Calculated properties

Compound, Space group, Theory, Remark, Result
Fe2Si2O5(OH)4, P1, r²SCAN+U+rVV10, -, unit cell volume 171.4 Å³; number of formula units Z 1
CoAu7As16, P1, r2SCAN, -, unit cell volume (Z = 1) 525.1 Å³
Ta2AlC, R-3m, r2SCAN, -, "unit cell volume (hexagonal axes, Z = 3) 174.8 Å³"
HfTi3O5, Pm, r²SCAN+U, -, unit cell volume 197.3 Å³; number of atoms in the cell 18
ErPt, Pnma, PBEsol, -, unit cell volume 170.3 Å³; number of formula units Z 4
lacunar spinel V4AlS8, F-43m, MACE-MPA-0 (machine-learned potential), -, unit cell volume 910.4 Å³; number of atoms in the cell 52; volume per atom 17.51 Å³
TlAg11V12F72, C2/m, r2SCAN, -, unit cell volume 2751 Å³; number of formula units Z 2; volume per atom 14.33 Å³
tellurium-I, -, PET-MAD-S 1.6 (machine-learned potential), doubtful: it relaxed to a cell whose proportions differ from the given one's by over 8%, unit cell volume 109.7 Å³; number of atoms in the cell 3; volume per atom 36.57 Å³
Th2SnO2, I4/mmm, r2SCAN, -, unit cell volume (10 atoms) 207.9 Å³; volume per atom 20.79 Å³
Y2ZnAl, Imm2, PBEsol, -, unit cell volume (8 atoms) 178.4 Å³
potassium iododichloride, P63/mmc, SCAN+rVV10, -, unit cell volume 318.9 Å³; number of formula units Z 2; volume per atom 39.87 Å³
Sc2RuAgC, P4/mmm, vdW-DF2, -, unit cell volume (5 atoms) 86.95 Å³; volume per atom 17.39 Å³
AgAl3P2Te2, P-4m2, PBEsol, -, unit cell volume (Z = 1) 198.6 Å³; volume per atom 24.82 Å³
TiAuInGa, Pmmm, HISS, -, unit cell volume 69.47 Å³; number of formula units Z 1
NiSnP, F-43m, r2SCAN, -, unit cell volume 206.8 Å³; number of atoms in the cell 12
CaTi(BO3)2, R-3, r²SCAN+rVV10, -, "unit cell volume (hexagonal axes, 30 atoms) 310.2 Å³; volume per atom 10.34 Å³"
Y4Hf3ZrBi4, C2/m, r2SCAN, -, unit cell volume 630.6 Å³; number of atoms in the cell 24
Li3Lu2ScPt3Ge3, Imm2, r2SCAN, -, unit cell volume 385.6 Å³; number of formula units Z 2
Al5Cd, Pmma, r2SCAN, -, unit cell volume (Z = 2) 209.3 Å³
germanium diarsenide, Pbam, rev-vdW-DF2, -, unit cell volume 573.0 Å³; number of formula units Z 8
layered double perovskite BaLaCo2O6, -, SevenNet-0 (machine-learned potential), -, unit cell volume 122.1 Å³; number of formula units Z 1
Rb2SbSeCl5, I4mm, HSE06, -, unit cell volume 571.9 Å³; number of atoms in the cell 18; volume per atom 31.77 Å³
Ta(BF4)F4, C2/m, r2SCAN, -, unit cell volume 631.6 Å³; number of atoms in the cell 40; volume per atom 15.79 Å³
PtNi2, I4/mmm, LDA, -, unit cell volume 70.71 Å³; number of formula units Z 2
Li2Ca4Si4O13, P-1, r2SCAN, -, unit cell volume (46 atoms) 566.3 Å³
Ti3Sn3S2O2, C2, PBE, -, unit cell volume 365.7 Å³; number of formula units Z 2; volume per atom 18.29 Å³
Al7P2AsSb4, R3m, r2SCAN, -, unit cell volume (hexagonal axes) 1083 Å³; number of formula units Z 3; volume per atom 25.80 Å³
SnCdHgZnS4, Pm, BEEF-vdW, -, unit cell volume 228.1 Å³; number of atoms in the cell 8
Ga4N3As, Pmm2, HSE06, -, unit cell volume (Z = 1) 109.3 Å³
zinc-blende aluminium antimonide, -, PBE+D4, -, unit cell volume 233.0 Å³; number of atoms in the cell 8
Ba2Cu4Sn3Bi, P-4m2, HISS, -, unit cell volume 242.5 Å³; number of formula units Z 1
CsCl-type LaAg, Pm-3m, RPBE, -, unit cell volume 58.54 Å³; number of atoms in the cell 2; volume per atom 29.27 Å³